DFT results

tetragonal SnRh$_2$Sc (No. 139) / r²SCAN / modulus of rigidity 79.6 GPa / Young's modulus of elasticity 207 GPa / ν 0.30 / calculated density 9.37 g/cm³ / bulk modulus 172 GPa / elastic anisotropy (universal index) 0.48
trigonal In$_2$AsP (No. 156) / r2SCAN+rVV10 / modulus of rigidity 30 GPa / Young's modulus of elasticity 79 GPa
tetragonal MgKP (No. 129) / r²SCAN / modulus of rigidity 22.1 GPa / Young's modulus of elasticity 54.3 GPa / ν 0.23 / calculated density 2.09 g/cm³ / bulk modulus 32.8 GPa / elastic anisotropy (universal index) 0.86
triclinic Cr$_3$TiP$_6$O$_{24}$ (No. 1) / r2SCAN+U / modulus of rigidity 45.0 GPa / Young's modulus of elasticity 108 GPa / ν 0.20 / calculated density 3.03 g/cm³ / bulk modulus 59.5 GPa / elastic anisotropy (universal index) 0.63
rhombohedral Ta$_3$MnCa$_3$N$_8$ (No. 166) / r²SCAN / modulus of rigidity 135 GPa / Young's modulus of elasticity 325 GPa / ν 0.21 / calculated density 7.45 g/cm³ / bulk modulus 185 GPa / elastic anisotropy (universal index) 0.26
tetragonal Zn$_2$Rh$_4$HfSi (No. 123) / r²SCAN / modulus of rigidity 84.1 GPa / Young's modulus of elasticity 223 GPa / ν 0.33 / calculated density 11.2 g/cm³ / bulk modulus 215 GPa / elastic anisotropy (universal index) 0.67
hexagonal SnPdTm (No. 189) / r²SCAN / modulus of rigidity 47.4 GPa / Young's modulus of elasticity 124 GPa / ν 0.31 / calculated density 10.4 g/cm³ / bulk modulus 108 GPa / elastic anisotropy (universal index) 0.69
rhombohedral Al$_6$Ta$_7$ (No. 166) / r²SCAN / modulus of rigidity 98.6 GPa / Young's modulus of elasticity 249 GPa / ν 0.27 / calculated density 11 g/cm³ / bulk modulus 177 GPa / elastic anisotropy (universal index) 0.13